Simulation summary

formula & functional & valence band offset of LiCl with respect to Pb2ZrTiO6 [eV] \\
\hline
cubic LiCl(100)/tetragonal Pb2ZrTiO6(110) [perovskite (100)] junction & r2SCAN+rVV10 with HSE06 band edges & -1.69 \\